(1 0 0) Sc₅Si₂Te₂ surface (Cmce, orthorhombic), d_slab = 14.2 Å by HSE06 → computed band gap Eg 0.0 eV
Ca₃PbH₂ (Cmcm, orthorhombic) by HSE06 with spin–orbit coupling → intrinsic σ/τ at 300 K 0.0085 ×10¹⁸ per Ω m s, intrinsic σ/τ at 600 K 0.27 ×10¹⁸ per Ω m s, intrinsic σ/τ at 900 K 1.2 ×10¹⁸ per Ω m s
YScPd₆ (P4/mmm, tetragonal) by r2SCAN → ħω_p (intraband, unscreened) 4.54 eV, energy of the lowest plasmon mode 9.09 eV, αs (opaque sample) 49 %, T_vis of a 10 nm film 14 %, width of the energy range where the principal components of Re ε differ in sign 0.00 eV, average interband ε₂ between 800 and 2500 nm 7.5
TiFe4Si3 (P4/mmm), at 600 K by r2SCAN → cutoff frequency for 50% of the phonon heat transport in 100 nm grains 216 cm⁻¹, cutoff frequency for 90% of the phonon heat transport in 100 nm grains 333 cm⁻¹
Pd₃Sn/InGaAs₂(110) by r2SCAN with HSE06 band edges (remark: this method failed its lab check) → barrier height ΦBn -0.04 eV, barrier height ΦBp 0.56 eV
Y₃Mg₃IrCu₂ (P6̄2m, hexagonal) by r2SCAN → zz component of the Cu electric-field-gradient tensor in its principal axis system 0.44 ×10²¹ V/m², electric field gradient asymmetry η at the copper nucleus 0.00, unsigned quadrupole coupling constant (QCC) of Cu 2.36 MHz, highest zero-field quadrupole resonance frequency of the Cu nuclei 1.18 MHz
melt-quenched amorphous indium germanium oxide (In₀.₇₂Ge₀.₂₈O₁.₆₄) by r2SCAN with HSE06's shift (remark: a learned potential made the glass) → n(633 nm) 2.022
Ca2V2O7(O2) (C2/c) by r2SCAN → √⟨u_a²⟩ of Ca at 298 K 0.121 Å, b-axis RMS displacement of Ca at 298 K 0.101 Å, rms displacement of Ca along c at 298 K 0.108 Å, √⟨u_a²⟩ of V at 298 K 0.096 Å, b-axis RMS displacement of V at 298 K 0.096 Å, rms displacement of V along c at 298 K 0.104 Å